Simulation summary

* ScCu4Zn (space group F-43m): PBEsol unit cell volume (Z = 4) 319.3 Å³
* Mo₄Ag (space group I4/m): PBEsol unit cell volume 156.3 Å³, number of formula units Z 2, volume per atom 15.63 Å³
* NbPd₂Al₃ (space group P4/mmm): r²SCAN unit cell volume (6 atoms) 90.06 Å³, volume per atom 15.01 Å³
* Cs₂S₂O₆ (space group P6₃mc): r²SCAN unit cell volume 407.4 Å³, number of atoms in the cell 20, volume per atom 20.37 Å³
* beta-LiSn (space group I4₁/amd): r²SCAN unit cell volume 507.8 Å³, number of atoms in the cell 24, volume per atom 21.16 Å³
* CsZnInBr₂Cl₄ (space group C2): r²SCAN unit cell volume 601.7 Å³, number of atoms in the cell 18, volume per atom 33.43 Å³
* Sc₆NiTe₂ (space group P-62m): r²SCAN unit cell volume (9 atoms) 194.9 Å³
* Cs₂MoOF₅ (space group I4mm): PBEsol (remark: doubtful: two programs disagree under PBEsol) unit cell volume (18 atoms) 375.0 Å³